First-principles data

W3Pt (P2/m) | MACE-MPA-0 (machine-learned potential) | conventional cell volume: 63.59 Å³ | number of atoms in the cell: 4
WRh (Pmma) | optB86b-vdW | conventional cell volume: 58.48 Å³ | number of formula units Z: 2 | volume per atom: 14.62 Å³
BeZn3Te4 (R3m) | PET-OMAD-S (machine-learned potential) | unit-cell volume (hexagonal axes, Z = 3): 637.1 Å³
LaScCu2 (P4/mmm) | r2SCAN | unit cell volume (Z = 1): 80.47 Å³
Na2Pd3Sn2 (R-3m) | r2SCAN | unit cell volume (hexagonal axes): 418.3 Å³ | number of formula units Z: 3
Pb4SnS2Se3 (R-3m) | r2SCAN+rVV10 | cell volume V (hexagonal axes): 822.3 Å³ | number of atoms in the cell: 30 | volume per atom: 27.41 Å³
Cs3Hg2MnCl9 (P-3m1) | HSE06+D3 | volume of the conventional unit cell (Z = 1): 421.6 Å³ | volume per atom: 28.11 Å³
ordered Hf0.2Ti0.8Te2 (P-3m1) | rev-vdW-DF2 | unit cell volume (15 atoms): 408.5 Å³